RaTe (radium telluride) (Fm3̄m); DFT (r2SCAN); unit cell volume 383.4 Å³; number of formula units Z 4
K₂Ce(PO₄)₂ (I4₁/amd); MS2; unit cell volume (Z = 4) 830.4 Å³
TiTaC (Cmmm); DFT (PBE); unit cell volume (Z = 4) 163.4 Å³
ZnAl₂Se₄ (zinc aluminum selenide) (P4̄2c); DFT (r2SCAN); unit cell volume 393.5 Å³; number of atoms in the cell 14
ordered Al₀.₂₅Ga₀.₇₅P₀.₅As₀.₅ (Pm); GFN1-xTB (tight binding); unit cell volume 181.9 Å³; number of atoms in the cell 8
Bi₈Mo₇Se₁₄S₁₂ (R3); r2SCAN+rVV10; unit cell volume (hexagonal axes, 123 atoms) 3049 Å³
In2PSb (R3m); DFT (PBEsol); unit cell volume (hexagonal axes) 356.3 Å³; number of formula units Z 3
Ag₄GaAl₃ (C2/m); DFT (r2SCAN); unit cell volume 265.0 Å³; number of formula units Z 2; volume per atom 16.56 Å³
Fe₃In (Pm3̄m); DFT (PBEsol); unit cell volume (Z = 1) 53.06 Å³
Fe6ZnInH2 (P4/mmm); DFT (r2SCAN); unit cell volume 106.3 Å³; number of formula units Z 1
PdNb₂Se₆ (C2/m); r2SCAN+D3(BJ); unit cell volume (18 atoms) 396.5 Å³
Fe₃PtNi₂ (Cmmm); DFT (PBEsol); unit cell volume (Z = 2) 140.2 Å³
AgZn₂InTe₄ (I4̄2m); r2SCAN+rVV10; unit cell volume (Z = 2) 492.0 Å³
Ta₃NbAs₄O₄ (P1); DFT (PBEsol); unit cell volume 183.7 Å³; number of formula units Z 1; volume per atom 15.31 Å³
PbSiO₃ (lead metasilicate) (R32); MACE-MPA-0 (machine-learned potential); unit cell volume (hexagonal axes, 30 atoms) 357.6 Å³
TiSn2O4 (P42/mbc); DFT (r2SCAN); unit cell volume (28 atoms) 431.8 Å³